According to r²SCAN+rVV10, SnO (#31) has a cell volume V (4 atoms) of 75.56 Å³.
At the PET-OMAD-S (machine-learned potential) level, WNbGe₂Si₂ (#38) shows a unit cell volume of 350.9 Å³ and a number of formula units Z of 4.
At the DFT-PBE level, TiW2Al (Fm-3m) shows a cell volume of 251.4 Å³ and a number of formula units Z of 4.
According to r²SCAN+D4, CdIBr (#156) has a cell volume (Z = 1) of 98.79 Å³.
According to DFT-r2SCAN, HfZrNb₂ (#35) has a volume of the unit cell of 162.4 Å³, a number of formula units Z of 2 and a volume per atom of 20.30 Å³.
At the DFT-r2SCAN level, La3Te2S (P-3m1) shows a cell volume V (6 atoms) of 186.9 Å³.
At the SCAN+rVV10 level, BeCdO₂ (#122) shows a volume of the unit cell of 165.2 Å³, a number of atoms in the cell of 16 and a volume per atom of 10.32 Å³.
At the DFT-PBEsol level, Fe₄Cu₅ (#139) shows a unit cell volume of 204.1 Å³ and a number of formula units Z of 2.
At the PBEsol+U level, Zn6HfO8 (Fm-3m) shows a volume of the conventional unit cell (Z = 4) of 640.6 Å³.
According to DFT-PBEsol, ScAgZn₂ (#225) has a conventional cell volume (Z = 4) of 256.3 Å³.
At the DFT-r2SCAN level, Ca₃Zr₂SnN₆ (#12) shows a unit-cell volume of 318.0 Å³, a number of formula units Z of 2 and a volume per atom of 13.25 Å³.
At the r²SCAN+D4 level, MoPSe2 (P-3m1) shows a unit cell volume of 166.7 Å³ and a number of atoms in the cell of 8.
According to DFT-PBEsol, CsClF (#139) has a volume of the unit cell (Z = 4) of 334.2 Å³.
According to EAM (force field), L10 NiFe has a volume of the conventional unit cell (2 atoms) of 20.64 Å³.
According to PET-MAD-S 1.6 (machine-learned potential), Sn3SeTe2 (C2/m) has a unit cell volume (Z = 4) of 739.7 Å³ and a volume per atom of 30.82 Å³.
According to DFT-PBE, AgCoO₂ (#166) has a unit-cell volume (hexagonal axes) of 136.1 Å³ and a number of formula units Z of 3.